{"compound": "FeAl3O6", "space_group": "R3", "method": "PBEsol", "unit cell volume (hexagonal axes, Z = 3) [Å³]": 268.2, "volume per atom [Å³]": 8.940}
{"compound": "SmMoO4F", "space_group": "P21/c", "method": "HSE06", "unit cell volume (28 atoms) [Å³]": 414.7}
{"compound": "Nb6AlAs", "space_group": "Pm-3", "method": "LAK", "unit cell volume (8 atoms) [Å³]": 144.9}
{"compound": "Mg2CdZnSe2S2", "space_group": "Cm", "method": "r²SCAN", "unit cell volume [Å³]": 387.4, "number of atoms in the cell": 16}
{"compound": "α-dibismuth trimolybdenum dodecaoxide", "method": "SCAN", "unit cell volume [Å³]": 949.3, "number of formula units Z": 4}
{"compound": "Be3AlPSe3", "space_group": "Pmn21", "method": "HSE06", "unit cell volume [Å³]": 287.4, "number of atoms in the cell": 16, "volume per atom [Å³]": 17.96}
{"compound": "BaCaTe2", "space_group": "P4/mmm", "method": "PBEsol", "unit cell volume (4 atoms) [Å³]": 148.6}
{"compound": "IrPt2Cu", "space_group": "Pmmm", "method": "OFR2", "unit cell volume [Å³]": 56.21, "number of formula units Z": 1}
{"compound": "ErNiAl", "space_group": "P-62m", "method": "r²SCAN", "unit cell volume [Å³]": 157.1, "number of atoms in the cell": 9}
{"compound": "Sn6SiO8", "space_group": "F-43m", "method": "PBEsol", "unit cell volume (Z = 4) [Å³]": 1088}
{"compound": "MgSc2N", "space_group": "P63/mmc", "method": "PBEsol", "unit cell volume [Å³]": 139.3, "number of atoms in the cell": 8, "volume per atom [Å³]": 17.41}
{"compound": "La2YFe3Si6", "space_group": "C2/m", "method": "SG4", "unit cell volume [Å³]": 409.7, "number of formula units Z": 2}
{"compound": "KLaSiSe4", "space_group": "P21", "method": "r2SCAN+rVV10", "unit cell volume (14 atoms) [Å³]": 402.5, "volume per atom [Å³]": 28.75}
{"compound": "PtSeTe", "space_group": "P3m1", "method": "rev-vdW-DF2", "unit cell volume [Å³]": 67.84, "number of atoms in the cell": 3}
{"compound": "Ca4Ir4Ga2SiGe", "space_group": "I4mm", "method": "PET-OMat-S (machine-learned potential)", "unit cell volume [Å³]": 501.6, "number of formula units Z": 2}
{"compound": "WTiMoS6", "space_group": "P3m1", "method": "rVV10", "unit cell volume [Å³]": 168.9, "number of formula units Z": 1, "volume per atom [Å³]": 18.77}